Formula & Space group & Case & Theory & Result \\
\hline
trigonal ZnHg2SSe2 & P3m1, trigonal & at 6 GPa & DFT-HSE06 & density of states within about 0.2 eV of the Fermi level 0.280 states/eV per atom \\
orthorhombic HfNiGe2 & Pmn21, orthorhombic & -1.5% biaxial strain in the (100) plane & DFT-r2SCAN & density of states within about 0.2 eV of the Fermi level 0.378 states/eV per atom; energy relative to the unstrained cell 4.512 meV/atom; mean in-plane stress, positive in tension -3.052 GPa \\
cubic NiZnAs & F-43m, cubic & - & DFT (LDA) & density of states within about 0.2 eV of the Fermi level 0.387 states/eV per atom; mean Fermi velocity 7.372 10⁵ m/s \\
cubic Ti7Te & Fm-3m, cubic & - & PBEsol+SOC & density of states within about 0.2 eV of the Fermi level 1.405 states/eV per atom \\